Sr$_{3}$MgGe$_{2}$O$_{8}$ (C2/c, #15) was studied in r²SCAN, where its 50 K vibrational entropy equals 28 J/(mol K), its 100 K vibrational entropy equals 95 J/(mol K), its 200 K vibrational entropy equals 223 J/(mol K), its 298 K vibrational entropy equals 323 J/(mol K), its 600 K vibrational entropy equals 536 J/(mol K) and its 1000 K vibrational entropy equals 706 J/(mol K). Mo5B2P (I4/mcm) was studied in r²SCAN, where its 50 K vibrational entropy equals 10.4 J/(mol K), its 100 K vibrational entropy equals 48.0 J/(mol K), its 200 K vibrational entropy equals 125.6 J/(mol K), its 298 K vibrational entropy equals 187.2 J/(mol K), its 600 K vibrational entropy equals 313.6 J/(mol K) and its 1000 K vibrational entropy equals 412.0 J/(mol K). BaRhAsO$_{6}$ (P312, #149) was studied in r²SCAN, where its 50 K vibrational entropy equals 16.2 J/(mol K), its 100 K vibrational entropy equals 49.5 J/(mol K), its 200 K vibrational entropy equals 117.0 J/(mol K), its 298 K vibrational entropy equals 176.4 J/(mol K), its 600 K vibrational entropy equals 308.7 J/(mol K) and its 1000 K vibrational entropy equals 417.6 J/(mol K). NaAl(CO$_{3}$)(OH)$_{2}$ (Imma, #74) was studied in r²SCAN, where its 50 K vibrational entropy equals 7 J/(mol K), its 100 K vibrational entropy equals 30 J/(mol K), its 200 K vibrational entropy equals 83 J/(mol K), its 298 K vibrational entropy equals 131 J/(mol K), its 600 K vibrational entropy equals 247 J/(mol K) and its 1000 K vibrational entropy equals 353 J/(mol K). In experiments on it, the standard entropy is 132 J/(mol K) (dawsonite, 298.15 K). As$_{2}$Se$_{3}$ (C2/m, #12) was studied in r²SCAN+rVV10, where its 50 K vibrational entropy equals 30.0 J/(mol K), its 100 K vibrational entropy equals 79.5 J/(mol K), its 200 K vibrational entropy equals 151.5 J/(mol K), its 298 K vibrational entropy equals 198.5 J/(mol K), its 600 K vibrational entropy equals 283.5 J/(mol K) and its 1000 K vibrational entropy equals 347.0 J/(mol K). Experimentally, As2Se3 (P21/c) has a standard entropy of 46.5 cal/(mol K) (298.15 K, crystalline, adiabatic calorimetry). Within r²SCAN, Ho$_{2}$O$_{2}$S (P$\bar{3}$m1, #164) is found to have a 50 K vibrational entropy of 9.0 J/(mol K), a 100 K vibrational entropy of 33.0 J/(mol K), a 200 K vibrational entropy of 82.0 J/(mol K), a 298 K vibrational entropy of 120.5 J/(mol K), a 600 K vibrational entropy of 200.0 J/(mol K) and a 1000 K vibrational entropy of 262.0 J/(mol K). Tm$_{2}$MgSe$_{4}$ spinel was studied in r²SCAN+rVV10, where its 50 K vibrational entropy equals 36.4 J/(mol K), its 100 K vibrational entropy equals 100.8 J/(mol K), its 200 K vibrational entropy equals 199.5 J/(mol K), its 298 K vibrational entropy equals 264.6 J/(mol K), its 600 K vibrational entropy equals 383.6 J/(mol K) and its 1000 K vibrational entropy equals 472.5 J/(mol K). Cs3AuTe2 (R-3c, rhombohedral) was studied in r²SCAN+rVV10, where its 50 K vibrational entropy equals 113.4 J/(mol K), its 100 K vibrational entropy equals 201.0 J/(mol K), its 200 K vibrational entropy equals 299.4 J/(mol K), its 298 K vibrational entropy equals 358.2 J/(mol K), its 600 K vibrational entropy equals 462.0 J/(mol K) and its 1000 K vibrational entropy equals 538.2 J/(mol K). Within r²SCAN, SrCu2GeS4 (C2) is found to have a 50 K vibrational entropy of 39.2 J/(mol K), a 100 K vibrational entropy of 101.6 J/(mol K), a 200 K vibrational entropy of 200.8 J/(mol K), a 298 K vibrational entropy of 270.4 J/(mol K), a 600 K vibrational entropy of 403.2 J/(mol K) and a 1000 K vibrational entropy of 504.0 J/(mol K). MgCd3S4 (P-43m) was studied in r²SCAN+rVV10, where its 50 K vibrational entropy equals 43.2 J/(mol K), its 100 K vibrational entropy equals 101.6 J/(mol K), its 200 K vibrational entropy equals 198.4 J/(mol K), its 298 K vibrational entropy equals 268.0 J/(mol K), its 600 K vibrational entropy equals 400.8 J/(mol K) and its 1000 K vibrational entropy equals 500.8 J/(mol K). LiBF$_{4}$ (P3$_{1}$21, #152) was studied in r²SCAN, where its 50 K vibrational entropy equals 22.8 J/(mol K), its 100 K vibrational entropy equals 50.4 J/(mol K), its 200 K vibrational entropy equals 94.8 J/(mol K), its 298 K vibrational entropy equals 130.8 J/(mol K), its 600 K vibrational entropy equals 213.0 J/(mol K) and its 1000 K vibrational entropy equals 282.6 J/(mol K). Within r²SCAN, YAB (YAl3(BO3)4) (R32) is found to have a 50 K vibrational entropy of 6 J/(mol K), a 100 K vibrational entropy of 36 J/(mol K), a 200 K vibrational entropy of 130 J/(mol K), a 298 K vibrational entropy of 230 J/(mol K), a 600 K vibrational entropy of 478 J/(mol K) and a 1000 K vibrational entropy of 704 J/(mol K). Rb2CeO3 (C2/m) was studied in r²SCAN, where its 50 K vibrational entropy equals 27.0 J/(mol K), its 100 K vibrational entropy equals 70.2 J/(mol K), its 200 K vibrational entropy equals 141.0 J/(mol K), its 298 K vibrational entropy equals 192.0 J/(mol K), its 600 K vibrational entropy equals 291.0 J/(mol K) and its 1000 K vibrational entropy equals 366.0 J/(mol K). Within r²SCAN+rVV10, Rb$_{2}$AgAsS$_{4}$ (P$\bar{1}$, #2) is found to have a 50 K vibrational entropy of 62.4 J/(mol K), a 100 K vibrational entropy of 137.6 J/(mol K), a 200 K vibrational entropy of 244.0 J/(mol K), a 298 K vibrational entropy of 315.2 J/(mol K), a 600 K vibrational entropy of 448.8 J/(mol K) and a 1000 K vibrational entropy of 549.6 J/(mol K). Within r²SCAN, α-Ge$_{3}$N$_{4}$ is found to have a 50 K vibrational entropy of 3.5 J/(mol K), a 100 K vibrational entropy of 20.3 J/(mol K), a 200 K vibrational entropy of 64.4 J/(mol K), a 298 K vibrational entropy of 104.3 J/(mol K), a 600 K vibrational entropy of 198.8 J/(mol K) and a 1000 K vibrational entropy of 280.7 J/(mol K). When Ge3N4 (phase not stated) is measured, the standard entropy is 167 J/(mol K) (298 K). Within r²SCAN, La3(BO3)S3 (P-1) is found to have a 50 K vibrational entropy of 23 J/(mol K), a 100 K vibrational entropy of 80 J/(mol K), a 200 K vibrational entropy of 183 J/(mol K), a 298 K vibrational entropy of 258 J/(mol K), a 600 K vibrational entropy of 410 J/(mol K) and a 1000 K vibrational entropy of 530 J/(mol K).